According to rev-vdW-DF2, MoReS4 (space group P21/m) has a unit cell volume (Z = 2) of 217.5 Å³.